First-principles data

MgO in Fm-3m, Ga on Mg's site next to a vacancy of O by PBE0 -> transition level ε(3+/2+) measured from the VBM 2.48 eV, transition level ε(2+/+) measured from the VBM 3.08 eV, transition level ε(+/0) measured from the VBM 5.90 eV, transition level ε(0/−) measured from the VBM 6.24 eV
SrMg2Bi2 in No. 164, tellurium substituting for bismuth (Te_Bi) by DFT-HSE06 -> transition level ε(+/0) measured from the VBM 1.13 eV, transition level ε(+/0) measured down from the CBM 0.00 eV
ilmenite-type MgSnO3 in R-3, O vacancy by r2SCAN with HSE06 band edges (remark: further charges may be stable) -> transition level ε(2+/+) measured from the VBM 2.44 eV, transition level ε(2+/+) measured down from the CBM 2.07 eV, transition level ε(+/0) measured from the VBM 2.79 eV, transition level ε(+/0) measured down from the CBM 1.73 eV
InAlAs2 in R3m, Si on Al's site by DD-RSH-CAM -> transition level ε(+/0) measured from the VBM 1.53 eV, transition level ε(+/0) measured down from the CBM 0.00 eV
BaGeOF4 in No. 57, aluminum substituting for germanium (Al_Ge) by DD-RSH-CAM (remark: further charges may be stable) -> transition level ε(0/−) measured from the VBM 3.33 eV, transition level ε(0/−) measured down from the CBM 5.97 eV
amorphous O0.6667Si0.3333, titanium at an interstitial site (Ti_i), site-averaged by DFT-r2SCAN (remark: the same calculation in HSE06 failed its lab check; a learned potential made the glass) -> transition level ε(2+/+) measured from the VBM 3.13 eV, transition level ε(+/0) measured from the VBM 4.05 eV, transition level ε(2+/0) measured from the VBM 3.59 eV
CuAu-type copper indium disulfide, antisite indium on the copper sublattice (In_Cu) by r2SCAN with HSE06 band edges (remark: further charges may be stable) -> transition level ε(2+/+) measured from the VBM 1.08 eV, transition level ε(2+/+) measured down from the CBM 0.05 eV, transition level ε(+/0) measured from the VBM 1.11 eV, transition level ε(+/0) measured down from the CBM 0.01 eV
tetragonal Sr2ZnMoO6, hydrogen at an interstitial site (H_i) by DFT-HSE06 (remark: further charges may be stable) -> transition level ε(+/0) measured from the VBM 3.29 eV, transition level ε(+/0) measured down from the CBM 0.35 eV
Ca3Al2P4 in No. 15, antisite aluminum on the phosphorus sublattice (Al_P), on the 8f position with (x, y, z) = (0.11, 0.33, 0.48) by DFT-HSE06 (remark: further charges may be stable) -> transition level ε(+/0) measured from the VBM 0.64 eV, transition level ε(+/0) measured down from the CBM 1.29 eV, transition level ε(0/−) measured from the VBM 0.98 eV, transition level ε(0/−) measured down from the CBM 0.95 eV, transition level ε(−/2−) measured from the VBM 1.52 eV, transition level ε(−/2−) measured down from the CBM 0.41 eV
TeOF2 in P21, interstitial F by DFT-HSE06 -> transition level ε(+/−) measured from the VBM 2.26 eV, transition level ε(+/−) measured down from the CBM 3.44 eV
SrSiN2 in No. 14, silicon vacancy defect (Vac_Si) by r2SCAN with HSE06 band edges -> transition level ε(2+/+) measured from the VBM 1.44 eV, transition level ε(2+/+) measured down from the CBM 2.64 eV, transition level ε(−/3−) measured from the VBM 1.91 eV, transition level ε(−/3−) measured down from the CBM 2.17 eV, transition level ε(3−/4−) measured from the VBM 2.21 eV, transition level ε(3−/4−) measured down from the CBM 1.86 eV
X1-lutetium monosilicate, zirconium substituting for lutetium (Zr_Lu), 4e site (0.36, 0.14, 0.01) by r2SCAN with HSE06 band edges -> transition level ε(+/0) measured from the VBM 5.08 eV, transition level ε(+/0) measured down from the CBM 1.27 eV, transition level ε(0/−) measured from the VBM 6.32 eV, transition level ε(0/−) measured down from the CBM 0.03 eV
ordered Ga0.25Al0.75N in No. 31, magnesium substituting for aluminum (Mg_Al), 4b (0.25, 0.33, 0.5) by r2SCAN with HSE06 band edges (remark: further charges may be stable) -> transition level ε(0/−) measured from the VBM 0.91 eV, transition level ε(0/−) measured down from the CBM 4.05 eV
AlN in Fm-3m, Ti on Al's site by DFT-HSE06 -> transition level ε(+/0) measured from the VBM 2.43 eV, transition level ε(+/0) measured down from the CBM 3.63 eV, transition level ε(0/−) measured from the VBM 3.89 eV, transition level ε(0/−) measured down from the CBM 2.17 eV, transition level ε(−/2−) measured from the VBM 5.12 eV, transition level ε(−/2−) measured down from the CBM 0.94 eV
BaSbO(BO3) in No. 62, oxygen vacancy defect (Vac_O), 4c lattice site at (0.41, 0.25, 0.58) in reduced coordinates by DD-RSH-CAM (remark: further charges may be stable) -> transition level ε(2+/0) measured from the VBM 3.43 eV, transition level ε(2+/0) measured down from the CBM 2.66 eV
zircon-type calcium chromate(VI), chlorine substituting for oxygen (Cl_O) by r2SCAN with HSE06 band edges -> transition level ε(+/0) measured from the VBM 2.30 eV, transition level ε(+/0) measured down from the CBM 1.40 eV
BeAl2SiN4 in No. 121, carbon substituting for nitrogen (C_N) by DD-RSH-CAM -> transition level ε(3+/+) measured from the VBM 0.67 eV, transition level ε(3+/+) measured down from the CBM 4.99 eV, transition level ε(+/0) measured from the VBM 1.74 eV, transition level ε(+/0) measured down from the CBM 3.92 eV, transition level ε(0/−) measured from the VBM 2.70 eV, transition level ε(0/−) measured down from the CBM 2.96 eV
CsHoCdTe3 in No. 63, holmium vacancy defect (Vac_Ho) by DFT-HSE06 (remark: 4f levels left out) -> transition level ε(−/3−) measured from the VBM 1.04 eV, transition level ε(−/3−) measured down from the CBM 1.16 eV
CaAg2SiSe4 in No. 23, lithium substituting for calcium (Li_Ca) by r2SCAN+rVV10 with HSE06 band edges (remark: Its formation energy is below zero at every Fermi level, so either the crystal takes up this defect in bulk, or a competing phase that would limit it isn't listed) -> transition level ε(0/−) measured from the VBM 0.02 eV, transition level ε(0/−) measured down from the CBM 0.78 eV
monoclinic hafnium(IV) oxide, yttrium substituting for hafnium adjacent to strontium substituting for hafnium (Y_Hf–Sr_Hf) by PBE0 (remark: the host may rearrange around Sr_Hf–Y_Hf(0); the host may rearrange around Sr_Hf–Y_Hf(-1)) -> transition level ε(0/−) measured from the VBM 1.04 eV
wurtzite zinc monoxide, magnesium substituting for zinc adjacent to lithium substituting for zinc (Mg_Zn–Li_Zn) by DFT-HSE06 -> transition level ε(0/−) measured from the VBM 0.14 eV, transition level ε(0/−) measured down from the CBM 2.39 eV
scandium sesquitelluride in No. 70, iodine substituting for tellurium (I_Te), Wyckoff site 32h, x = 0.12, y = 0.37, z = 0.54 by DFT-HSE06 -> transition level ε(+/0) measured from the VBM 0.61 eV, transition level ε(+/0) measured down from the CBM 0.00 eV
hexagonal lanthanum sesquioxide in No. 164, hydrogen at an interstitial site adjacent to strontium substituting for lanthanum (H_i–Sr_La) by DFT-r2SCAN (remark: the host may rearrange around Sr_La–H_i(+1)) -> transition level ε(+/0) measured from the VBM -0.07 eV
Zn2TaN3 in No. 36, native nitrogen interstitial (N_i) by DFT-HSE06 -> transition level ε(2+/+) measured from the VBM 0.35 eV, transition level ε(2+/+) measured down from the CBM 3.15 eV, transition level ε(+/0) measured from the VBM 1.36 eV, transition level ε(+/0) measured down from the CBM 2.14 eV, transition level ε(0/−) measured from the VBM 2.27 eV, transition level ε(0/−) measured down from the CBM 1.23 eV
MgGa2GeN4 in No. 121, gallium vacancy defect (Vac_Ga) by r2SCAN with HSE06 band edges -> transition level ε(2−/3−) measured from the VBM 2.76 eV, transition level ε(2−/3−) measured down from the CBM 0.66 eV
beta-lithium orthophosphate in No. 31, hydrogen at an interstitial site (H_i) by r2SCAN with HSE06 band edges -> transition level ε(+/−) measured from the VBM 4.83 eV, transition level ε(+/−) measured down from the CBM 3.18 eV
ordered GaAs0.75P0.25 in No. 215, vanadium substituting for gallium by r2SCAN with HSE06 band edges -> transition level ε(0/−) measured from the VBM 1.27 eV, transition level ε(0/−) measured down from the CBM 0.40 eV
amorphous O0.7143Ta0.2857, iodine substituting for oxygen (I_O), site-averaged by DFT-HSE06 (remark: this method failed its lab check; a learned potential made the glass) -> transition level ε(+/0) measured from the VBM 4.30 eV, transition level ε(+/0) measured down from the CBM 0.59 eV, transition level ε(0/−) measured from the VBM 4.29 eV, transition level ε(0/−) measured down from the CBM 0.59 eV
KLi4NbO5 in P-1, O vacancy, site 2i at 0.42 0.71 0.87 by r2SCAN with HSE06 band edges -> transition level ε(2+/+) measured from the VBM 3.19 eV, transition level ε(2+/+) measured down from the CBM 2.41 eV, transition level ε(+/0) measured from the VBM 3.50 eV, transition level ε(+/0) measured down from the CBM 2.09 eV, transition level ε(0/−) measured from the VBM 4.86 eV
diamond (carbon), substitutional sulfur impurity adjacent to a substitutional magnesium impurity (S_C–Mg_C) by DFT-r2SCAN -> transition level ε(2+/+) measured from the VBM -0.23 eV, transition level ε(+/0) measured from the VBM 0.73 eV, transition level ε(0/2−) measured from the VBM 4.63 eV
ScSbTe3 in No. 62, native tellurium interstitial (Te_i) by DD-RSH-CAM (remark: further charges may be stable) -> transition level ε(0/2−) measured from the VBM 0.89 eV, transition level ε(0/2−) measured down from the CBM 0.27 eV
zinc blende gallium monoarsenide in No. 216, oxygen substituting for arsenic adjacent to antisite gallium on the arsenic sublattice (O_As–Ga_As) by DFT-HSE06 (remark: the host may rearrange around Ga_As–O_As(-3); at or just beyond a band edge in HSE06) -> transition level ε(−/3−) measured from the VBM 1.43 eV, transition level ε(−/3−) measured down from the CBM -0.08 eV